Formula & Space group & Functional & Unscreened Drude plasma frequency ħω_p [eV] & Minimum unscreened plasma energy over polarizations [eV] & Lowest plasmon energy [eV] & Width of the transparent window on the high-energy side of the plasmon [eV] & Opaque-surface solar absorptance α$_{sol}$ [%] & Luminous transmittance T$_{lum}$ for a 10 nm thin film [%] \\
\hline
rhombohedral SrAg$_{3}$Se$_{3}$ & #148 & r²SCAN+rVV10 & 2.21 & 2.09 & 1.48 & 0.00 & 71 & 94 \\